crystal; space group; system; method; remark; result
Cu₄AlSi; Cmcm, no. 63; -; r2SCAN meta-GGA; -; "mean Bader charge (Cu) -0.40 e; mean Bader charge (Al) 1.53 e; mean Bader charge (Si) 0.07 e"
Ti₂Ge; P6̄2m, no. 189; -; r2SCAN meta-GGA; -; density of states within about 0.2 eV of the Fermi level 0.562 states/eV per atom
sulvanite-type copper tantalum sulfide; -; terbium substitutional on copper, in the growth limit that most favours this defect; r2SCAN with HSE06 band edges; -; formation energy with Fermi level in mid gap 3.35 eV
La4Ti3O12; P-1; -; r2SCAN meta-GGA; has imaginary modes; "electronic permittivity 5.31; refractive index 2.30; birefringence 0.101; reflectance below the gap 0.156; electronic polarisability 34.8 Å³ per formula unit; highest polar longitudinal frequency 735 cm-1"